Simulation summary

[AMSET without the carriers' screening of phonons (r2SCAN's bands fitted to HSE06's, with spin-orbit coupling)] RbInTe2 [I4/mcm]: share of polar phonons in the pure crystal's scattering of electrons at 600 K = 99 %, ratio of the best axis's peak power factor with electrons at 600 K by AMSET to the worst axis's at that doping = 2.4, peak power factor with electrons at 600 K by AMSET along the best axis = 13.0 μW/(cm K²), conductivity with 10¹⁹ electrons per cm³ at 600 K by AMSET = 46 S/cm, mobility with 10¹⁹ electrons per cm³ at 600 K by AMSET = 29 cm²/(V s)